Calculated properties

We ran DFT (PBEsol) on monoclinic K4NaLiB2P4 (space group Cm, monoclinic) (at a pressure of 3 GPa) and found that its mean electron mass is 0.89 m_e.

We ran HSE06 hybrid DFT on monoclinic C4H8MnN2O6 (space group C2/c, monoclinic) and found that its sizes of the largest moments within atomic spheres (Mn) is 4.29 μB.

When the (10-11) surface of YAlSi2 (space group P-3m1) (6.7 Å film) is calculated with r2SCAN meta-GGA, the calculated band gap is 0.00 eV.

We ran r2SCAN+U on triclinic RbMnCl3·2H2O (space group P-1, triclinic) and found that its energy above hull is 0.0 meV/atom and its density is 2.63 g/cm³. As measured, it has a density of 2.6 g/cm³ (β, 293 K, flotation).

When a fluorine dopant on an oxygen site in alpha-platinum(IV) oxide (space group P6_3mc, hexagonal) (at (0, 0, 0.11), Wyckoff 2a) is calculated with r2SCAN+rVV10 with HSE06 band edges, the unpaired electrons (charge +1) is 0.00, the unpaired electrons (charge 0) is 1 and the unpaired electrons (charge -1) is 0.00.

When monoclinic La2ScAlO6 (space group P2_1/c, monoclinic) is calculated with r2SCAN meta-GGA, the field gradient Vzz (La) is -11.1 ×10²¹ V/m², the field gradient's asymmetry (La) is 0.16, the quadrupole coupling size (La) is 55.3 MHz, the highest NQR line (La) is 11.8 MHz, the field gradient Vzz (Sc) is -0.61 ×10²¹ V/m² and the field gradient's asymmetry (Sc) is 0.40.

When a (010)-oriented monoclinic ScBiS2 surface (space group C2/c, monoclinic) (5.5 Å thick) is calculated with DFT (PBEsol), the surface electron affinity is 4.28 eV.

When hexagonal Ca2Pd7In12 (space group P-6, hexagonal) is calculated with r2SCAN meta-GGA, the calculated band gap is 0.00 eV.

We ran r2SCAN meta-GGA on tetragonal LaCu4Si3 (space group P4/mmm, tetragonal) and found that its electrons per atom (filled shells, La 5d) is 2.5, its band centre from the Fermi level (filled shells, La 5d) is -2.80 eV, its electrons per atom (filled shells, La 4f) is 0.2, its band centre from the Fermi level (filled shells, La 4f) is -2.13 eV, its electrons per atom (filled shells, Cu 3d) is 9.7 and its band centre from the Fermi level (filled shells, Cu 3d) is -3.40 eV.

We ran r2SCAN+U+rVV10 on rhombohedral Rb2CdNiCl6 (space group R-3m, rhombohedral) and found that its mean Bader basin volume (Rb) is 28.1 Å³, its mean Bader basin volume (Cd) is 15.0 Å³, its mean Bader basin volume (Ni) is 10.1 Å³ and its mean Bader basin volume (Cl) is 29.3 Å³.

We ran r2SCAN+rVV10 on hexagonal Rb6NbP4 (space group P6_3mc, hexagonal) and found that its states at the Fermi level is 1.00 per eV per atom.

We ran r2SCAN meta-GGA on tetragonal Zr3AgZn2 (space group P4/mmm, tetragonal) and found that its width of hyperbolic range is 0.00 eV and its mean interband ε2 from 800 to 2500 nm is 35.

We ran HSE06 + SOC on tetragonal Ca2Mg2GeSi (space group P4mm, tetragonal) and found that its undoped conductivity over relaxation time (a, 300 K) is 0.0011 ×10¹⁸ per Ω m s, its undoped conductivity over relaxation time (a, 600 K) is 0.24 ×10¹⁸ per Ω m s, its undoped conductivity over relaxation time (a, 900 K) is 1.8 ×10¹⁸ per Ω m s, its undoped conductivity over relaxation time (c, 300 K) is 0.00028 ×10¹⁸ per Ω m s, its undoped conductivity over relaxation time (c, 600 K) is 0.068 ×10¹⁸ per Ω m s and its undoped conductivity over relaxation time (c, 900 K) is 0.56 ×10¹⁸ per Ω m s.

When orthorhombic Mn3CoP2 (space group Pmc2_1, orthorhombic) is calculated with r2SCAN meta-GGA, the elastic constant (C44) is 114 GPa, the elastic constant (C55) is 95.4 GPa and the elastic constant (C66) is 121 GPa.

We ran PET-OMAD-S (machine-learned potential) on trigonal ZrTa3Al2C2 (space group P3m1, trigonal) and found that its lowest optical phonon at the zone centre (negative if imaginary) is 62.04 cm⁻¹.

When trigonal CsPbNiF6 (space group P312, trigonal) is calculated with r2SCAN+U, the energy above hull is 128 meV/atom, the density is 4.63 g/cm³ and the formation energy with spin-orbit coupling is -2.371 eV/atom.

We ran r2SCAN+DMFT at 600 K with a fixed double counting on rhombohedral MnAl8B18 (space group R-3m, rhombohedral) (double counting: fixed, bands: r2scan, kelvin: 600) and found that its magnetic ions' share of the states at the poorer edge of the gap by DMFT, taken as 0 if there is no gap or a wide band sets it is 0.00 %.

When Ti3TeCl7 (space group P3m1) is calculated with r2SCAN+U+rVV10, the mean Bader charge (Ti) is 1.80 e, the mean Bader charge (Te) is -0.71 e and the mean Bader charge (Cl) is -0.67 e.

We ran r2SCAN meta-GGA on TiNi3 on Si(111) and found that its interface energy is 0.81 J/m².

When rhombohedral Sc3Ni8Ag (space group R3m, rhombohedral) is calculated with r2SCAN, quasi-harmonic to first order, the mean linear thermal expansion at 300 K by r2SCAN is 11.2 10⁻⁶/K, the mean linear thermal expansion from 300 to 1000 K by r2SCAN is 12.0 10⁻⁶/K, the mean Grüneisen parameter at 300 K by r2SCAN is 1.76 and the thermal pressure coefficient at 300 K by r2SCAN is 5.25 MPa/K.

When Ti4Sn(PO4)6 (space group R-3) is calculated with HSE06 hybrid DFT, the calculated band gap is 3.94 eV.

When Y2MgSnO6 (space group R3) is calculated with r2SCAN meta-GGA, the energy above hull is 67 meV/atom, the cohesive energy is 6.09 eV/atom, the density is 5.53 g/cm³ and the formation energy with spin-orbit coupling is -3.061 eV/atom.

We ran r2SCAN+rVV10 on Pm-3m LaZn(110)/P6_3/m Nb3Te4(10-10) and found that its shortest distance across is 2.62 Å.

When rhombohedral Li8Pb3 (space group R-3m, rhombohedral) is calculated with HSE06 + SOC, the undoped Seebeck coefficient (a, 900 K) is 8 μV/K, the undoped Seebeck coefficient (c, 300 K) is -6 μV/K, the undoped Seebeck coefficient (c, 600 K) is -9 μV/K and the undoped Seebeck coefficient (c, 900 K) is -10 μV/K.